DFT results

At the r2SCAN level, hexagonal Sr₅In₅Sn [P6̄m2] shows a width of hyperbolic range of 0.00 eV and a mean interband ε2 from 800 to 2500 nm of 31.